Simulation summary

HgAl2Te4 (space group P-42m) was studied in r²SCAN, where its volume of the unit cell (Z = 1) equals 230.0 Å³ and its volume per atom equals 32.86 Å³.
FeB-type PtY was studied in HSE06+D3, where its volume of the conventional unit cell (Z = 4) equals 167.0 Å³.
pyrochlore Rh2Tl2O7 was studied in SCAN, where its conventional cell volume equals 1042 Å³, its number of atoms in the cell equals 88 and its volume per atom equals 11.84 Å³.
Ge3SSe5 (space group P31m, no. 157) was studied in r2SCAN+D3(BJ), where its volume of the unit cell (9 atoms) equals 200.9 Å³.
GaCuPt6 (space group P4/mmm, no. 123) was studied in r²SCAN, where its volume of the unit cell equals 117.4 Å³ and its number of formula units Z equals 1.
Within r²SCAN, Pb2SrTe3 (space group Immm, no. 71) is found to have a unit cell volume (Z = 2) of 431.9 Å³ and a volume per atom of 35.99 Å³.
Within r²SCAN, Gd3Si2O8Br (space group Ima2, no. 46) is found to have a volume of the conventional unit cell (Z = 4) of 793.5 Å³.
Sn3GeO8 (space group Cmmm, no. 65) was studied in PBE, where its unit-cell volume equals 284.9 Å³ and its number of formula units Z equals 2.
Within PBEsol, CSi7 (space group R3, no. 146) is found to have a conventional cell volume (hexagonal axes, 24 atoms) of 373.4 Å³.
Within PET-OMat-S (machine-learned potential), WNbSiP (space group Imm2, no. 44) is found to have a volume of the unit cell of 125.4 Å³ and a number of formula units Z of 2.
ZnPd5Hf (space group P4/mmm, no. 123) was studied in r²SCAN, where its unit cell volume (7 atoms) equals 112.3 Å³ and its volume per atom equals 16.05 Å³.
AlCu2 (space group I4/mmm, no. 139) was studied in SevenNet-0 (machine-learned potential), where its unit-cell volume (Z = 2) equals 76.27 Å³.
Within rigid-ion Morse (force field), SnTiBa2O6 (space group Amm2, no. 38) (remark: doubtful) is found to have a cell volume V (20 atoms) of 268.8 Å³ and a volume per atom of 13.44 Å³.
Li3NaCsCl5 (space group Pm, no. 6) was studied in r²SCAN, where its cell volume V equals 248.1 Å³ and its number of atoms in the cell equals 10.
Al2In4SbAs5 (space group P3m1, no. 156) was studied in PBEsol, where its volume of the conventional unit cell equals 328.7 Å³ and its number of atoms in the cell equals 12.
CoNiCaC2 (space group I-4m2, no. 119) was studied in MS-PBEl, where its unit-cell volume (10 atoms) equals 116.2 Å³.
SrRh6As4 (space group P-6m2) was studied in r²SCAN, where its unit cell volume equals 174.2 Å³ and its number of atoms in the cell equals 11.
Within r2SCAN+D3, bismuth tantalate (space group C2/c, no. 15) is found to have a cell volume V (24 atoms) of 330.0 Å³.
Within MS2, titanium disilicide (space group Fm-3m, no. 225) is found to have a volume of the unit cell of 209.4 Å³, a number of formula units Z of 4 and a volume per atom of 17.45 Å³.
MgAl2SnO6 (space group P-3m1) was studied in r2SCAN+D3(BJ), where its cell volume V (Z = 1) equals 110.2 Å³.
tungsten ditelluride (space group Pmn2_1, no. 31) was studied in r2SCAN+D3(BJ), where its unit cell volume (12 atoms) equals 312.8 Å³.
Within HSE06+D3, Bi2GeI2 (space group R-3m, no. 166) is found to have a cell volume (hexagonal axes) of 515.4 Å³ and a number of atoms in the cell of 15.
hexagonal Laves phase Os2Y was studied in HSEsol, where its cell volume (12 atoms) equals 208.2 Å³.
Mo9P (space group Cmcm, no. 63) was studied in PBE, where its volume of the conventional unit cell (Z = 4) equals 618.0 Å³.